First-principles data

Q: What does r²SCAN give for CrIr8 [I4/mmm]?
A: The elastic modulus c11 is 668 GPa, the elastic modulus c12 is 133 GPa, the elastic modulus c13 is 230 GPa, the elastic modulus c33 is 571 GPa, the elastic modulus c44 is 271 GPa and the elastic modulus c66 is 180 GPa.

Q: What does r2SCAN+rVV10 give for the (001) surface of AuIn4S3 [Pmmn] (ending in 2 S over 2 In)?
A: The mean in-plane tensile surface stress is 1.2 N/m.

Task: estimate the PBEsol result for Al₄NPAs₂ [P-42m, #111] (-2% (001) biaxial strain).
Answer: lowest zone-center optical phonon frequency (negative if imaginary) 95.82 cm^-1

Q: What does optB88-vdW give for Ti₂NbSb [P4/mmm, #123]?
A: The average volume per atom is 18.4 Å^3/atom.